Simulation summary

## BaRhNiGa2 (I-4m2)
TM results
unit-cell volume: 197.2 Å³
number of formula units Z: 2

## NiBaO2 (Cmcm)
DFT (r2SCAN) results
unit-cell volume: 250.9 Å³
number of atoms in the cell: 16